Calculated properties

NdPO4 in C222 / PBEsol, with faces that a learned potential relaxed and DFT didn't / formation energy of a 5 nm particle, from slabs that a learned potential relaxed and DFT didn't: -2.919 eV per atom
NdCuO2 in R-3m / r²SCAN, with faces that a learned potential relaxed and DFT didn't / formation energy of a 5 nm particle, from slabs that a learned potential relaxed and DFT didn't: -2.309 eV per atom
Ti3GaC2 MAX phase / r²SCAN, with faces that a learned potential relaxed and DFT didn't / formation energy of a 5 nm particle, from slabs that a learned potential relaxed and DFT didn't: -0.644 eV per atom